Simulation summary

Cu₂O₃ in No. 43 by DFT (r2SCAN) → me* (DOS) 3.2 m_e, 300 K effective density of conduction-band states NC 1.4e+20 cm^-3, ΔE to next CB 0.49 eV, hole eff. mass 9.1 m_e, DOS effective mass m*_DOS (holes) 23 m_e, effective DOS Nv (T = 300 K) 2.7e+21 cm^-3
MnRh2Ir8 in C2/m, 193Ir Mössbauer spectrum by DFT (r2SCAN) → average Mössbauer isomer shift (IS) referenced to iridium metal 0.32 mm/s
Ca3PuO6 in R-3 by DFT (r2SCAN) → Js 0.16 T
SrBON in No. 14, for T = 600 K by DFT (r2SCAN) → lattice contribution to the thermal conductivity 1.4 W/m-K, isotopically pure lattice thermal conductivity 1.4 W/m-K, κph with boundary scattering for 100 nm grains 1.3 W/m-K, thermal diffusivity of the lattice 0.51 mm²/s, CV 2.74 MJ/(m³ K), anharmonic phonon line width in % of frequency (heat-capacity-weighted average) 3.7
AgHg₂I in No. 160 by r2SCAN+rVV10 → E above hull 120 meV per atom, cohesive energy per atom 1.56 eV atom⁻¹, ρ 7.73 g/cm3, formation enthalpy with spin-orbit coupling -0.007 eV atom⁻¹
FeAlGe in P4/nmm by SevenNet-0 (machine-learned potential) → E_form -0.3 eV atom⁻¹
Y₂IrO₅ in No. 2 by DFT (r2SCAN) → cell volume per atom 13 Å³ per atom
monoclinic ZrO2 in P21/c, Nb on Zr's site next to interstitial F by PBE0 (remark: Nb_Zr–F_i can rearrange into a lower defect; the host may rearrange around F_i(0); F_i can rearrange into a lower defect) → pair binding energy (Nb_Zr⁺ + Fᵢ⁰ → (Nb_Zr-Fᵢ)⁺, isolated defects minus complex) -0.03 eV
Zr₃PdO in No. 63 by DFT (r2SCAN) → real part of the relative permittivity at 633 nm -0.45, imaginary permittivity ε″ at 633 nm 26
MnFe2PtPd2 in P2/m, on the lattice of MnFe2PtNi2 by GAM → D(E) averaged from about 0.2 eV below to about 0.2 eV above EF 0.587 states/eV per atom, spin polarization near the Fermi level -48.84 %, largest atomic spin magnetic moment 3.577 Bohr magnetons
Na₂WO₄ in No. 141 by DFT (PBEsol) → calculated largest spacing between adjacent energy levels near the Fermi level 4.936 eV, calculated energy separation between the highest filled and lowest empty states 4.936 eV
Rb2Hg2ThI6 in C2/m by r2SCAN+rVV10 → E above hull 115 meV per atom, cohesive energy per atom 2.84 eV atom⁻¹, ρ 5.11 g/cm3, formation enthalpy with spin-orbit coupling -1.156 eV atom⁻¹